Calculated properties

r2SCAN meta-GGA gives MgN2W (space group No. 187) a cell volume V of 155.7 Å³ and a number of atoms in the cell of 16. DFT (PBE) gives CsCl-type AuLi a unit-cell volume of 31.06 Å³, a number of formula units Z of 1 and a volume per atom of 15.53 Å³. DFT (PBEsol) predicts that TaV3Co4Ge4 (space group Cc) has a volume of the unit cell (48 atoms) of 612.6 Å³. PET-OMAD-S (machine-learned potential) predicts that Pb3Se4Sn2Te (space group No. 160) has a unit cell volume (hexagonal axes) of 855.4 Å³ and a number of formula units Z of 3. DFT (PBEsol) gives Al14Ge2La6Sb19Sn18 (space group No. 164) a cell volume V of 1846 Å³ and a number of atoms in the cell of 59. HSE06 hybrid DFT predicts that Au4SnSb (space group P4mm) (remark: doubtful: it relaxed to a cell whose proportions differ from the given one's by over 8%) has a unit cell volume of 124.7 Å³, a number of atoms in the cell of 6 and a volume per atom of 20.79 Å³. DFT (PBEsol) predicts that YTlSe2 (space group R-3m) has a unit-cell volume (hexagonal axes, 12 atoms) of 333.2 Å³. r²SCAN+D4 gives As2O3 (space group Pc) a volume of the conventional unit cell (20 atoms) of 319.6 Å³.